First-principles data

RuAl2O6 in P321 / r²SCAN / unit-cell volume: 251.6 Å³ / number of formula units Z: 3 / volume per atom: 9.320 Å³
CoFe4Mn4 in I4/mmm / MEAM (force field) / cell volume (Z = 2): 212.3 Å³ / volume per atom: 11.80 Å³
GaAl4BAs6 in Cm / GFN1-xTB (tight binding) / unit cell volume: 490.3 Å³ / number of atoms in the cell: 24
MnCoYO5 in P-1 / r2SCAN+U / conventional cell volume (32 atoms): 364.2 Å³
AgAc in Pm-3m / r²SCAN / cell volume V (Z = 1): 61.80 Å³
CoPTe in P2_13 / PBEsol / unit cell volume: 191.6 Å³ / number of atoms in the cell: 12 / volume per atom: 15.97 Å³
HfCoF6 in Fm-3m / LDA / unit cell volume (Z = 4): 488.6 Å³
Zn2NaRbP2 in Pmma / rev-vdW-DF2 / conventional cell volume (12 atoms): 283.7 Å³